{"formula": "Pd3Se4", "sg": "Fd-3m", "xc": "PET-OMat-S (machine-learned potential)", "bulk modulus [GPa]": 84}
{"formula": "C8H16CuN8Ni", "sg": "No. 2", "xc": "r²SCAN+rVV10", "mean electron effective mass [electron masses]": 34.00}